DFT results

Task: estimate the r2SCAN+rVV10 result for C14H12F2N2O3 in P-1.
Answer: mean electron effective mass 26.00 electron masses

Q: What does r2SCAN+rVV10 give for SrLaCu₂Sb₂ in P-3m1?
A: The field gradient Vzz (Sb) is -5.84 ×10²¹ V/m², the field gradient's asymmetry (Sb) is 0.00, the quadrupole coupling size (Sb) is 76.7 MHz and the highest NQR line (Sb) is 23.0 MHz.

Q: What does r2SCAN+rVV10 give for Cu₂CrSe₄ in I-42m?
A: The bulk over shear modulus is 1.66, the longitudinal sound speed is 3.26 km/s, the transverse sound speed is 1.88 km/s, the mean sound speed is 2.09 km/s, the Debye temperature is 223 K and the minimum lattice thermal conductivity is 0.50 W/(m K).

Task: estimate the r2SCAN+rVV10 result for La(CN₂)Cl in P2₁/m.
Answer: bulk modulus 86 GPa

Q: What does r2SCAN + SOC give for electrons in Zr2TiNi2Pd2As4 in Pm (remark: The undoped crystal's own electrons and holes change the coefficient by 10 μV/K or more up to 10²¹ per cm³ at 300 K, up to 10²¹ at 600 K and up to 10²¹ at 900 K, and the second set's often at heavier doping and lower temperature too. Those values hang on the overlap, and on giving electrons and holes the same relaxation time. r2SCAN can close a real gap. HSE06 gives these bands no gap)?
A: The Seebeck coefficient at 300 K (doping 1e+18 per cm³) is -1 μV/K, the Seebeck coefficient at 300 K (doping 1e+19 per cm³) is -2 μV/K, the Seebeck coefficient at 300 K (doping 1e+20 per cm³) is -11 μV/K and the Seebeck coefficient at 300 K (doping 1e+21 per cm³) is -59 μV/K.

Task: estimate the HSEsol result for Ca₂Zn₂SiGe in C2/m.
Answer: theoretical band gap 0.00 eV

Q: What does PBEsol+DMFT give for a vanadium dopant on a manganese site in YMn₂O₆ in P-31m (1 in 6)?
A: The largest lasting moment of a d shell in the paramagnet is 2.693 μB and the largest instantaneous moment of a d shell is 2.973 μB.

Task: estimate the r²SCAN result for Na₂Sr₂Tl in I4/mmm.
Answer: states at the Fermi level per eV per atom of its element (Sr 4d) 0.53, states at the Fermi level per eV per atom of its element (Tl 6s) 0.022 and states at the Fermi level per eV per atom of its element (Tl 6p) 0.68